Ag₅Mg₄Ta (space group No. 123) was studied in WC, where its cell volume V equals 173.8 Å³ and its number of atoms in the cell equals 10.

Z phase (CrNTa) was studied in OFR2, where its cell volume V (Z = 2) equals 65.66 Å³.

Within PBE+U, LiNiZrO4 (space group Pmc21) is found to have a cell volume V of 150.9 Å³, a number of atoms in the cell of 14 and a volume per atom of 10.78 Å³.

Within optB88-vdW, SSe₃Ti₂ (space group No. 156) is found to have a cell volume V of 132.6 Å³ and a number of formula units Z of 1.

Al₂O₃ (space group No. 160) was studied in rigid-ion Morse (force field), where its cell volume V (hexagonal axes, Z = 3) equals 131.8 Å³ and its volume per atom equals 8.787 Å³.

Within SevenNet-l3i5 (machine-learned potential), KLiTa2O6 (space group Cmmm) is found to have a cell volume V of 254.2 Å³, a number of formula units Z of 2 and a volume per atom of 12.71 Å³.

beta-Ca2SiO4 (space group P21/c) was studied in r2SCAN, where its cell volume V (Z = 4) equals 343.3 Å³ and its volume per atom equals 12.26 Å³.

Within r2SCAN, Al₄SiW₂ (space group No. 12) is found to have a cell volume V (28 atoms) of 407.1 Å³.